DFT results

At the DFT (r2SCAN) level, MnRh6Zn5 [Cmmm] shows a mean Bader charge (Mn) of 0.88 e, a mean Bader charge (Rh) of -0.52 e and a mean Bader charge (Zn) of 0.45 e.
According to DFT (r2SCAN), ScHf3Pt12 [P4/mmm] has a mean Bader charge (Sc) of 1.73 e, a mean Bader charge (Hf) of 2.00 e and a mean Bader charge (Pt) of -0.64 e.
At the r²SCAN+rVV10 level, Ba6Sb2PSe [P2_1/c] shows a mean Bader charge (Ba) of 1.23 e, a mean Bader charge (Sb) of -1.98 e, a mean Bader charge (P) of -1.94 e and a mean Bader charge (Se) of -1.51 e.
At the r²SCAN+rVV10 level, Ba2CdSe3 [Pnma] shows a mean Bader charge (Ba) of 1.46 e, a mean Bader charge (Cd) of 0.70 e and a mean Bader charge (Se) of -1.20 e.
According to r²SCAN+U, CoMnFeO4 [P4122] has a mean Bader charge (Co) of 1.38 e, a mean Bader charge (Mn) of 1.82 e, a mean Bader charge (Fe) of 1.91 e and a mean Bader charge (O) of -1.28 e.
According to r²SCAN+rVV10, RbCuPuTe2Se [P2_1/m] has a mean Bader charge (Rb) of 0.80 e, a mean Bader charge (Cu) of 0.21 e, a mean Bader charge (Pu) of 1.69 e, a mean Bader charge (Te) of -0.79 e and a mean Bader charge (Se) of -1.13 e.
According to DFT (r2SCAN), lanthanum oxyselenide [P-3m1] has a mean Bader charge (La) of 2.03 e, a mean Bader charge (O) of -1.38 e and a mean Bader charge (Se) of -1.31 e.
According to DFT (r2SCAN), ZrMn2Al5 [I4/mmm] has a mean Bader charge (Zr) of 0.81 e, a mean Bader charge (Mn) of -0.74 e and a mean Bader charge (Al) of 0.13 e.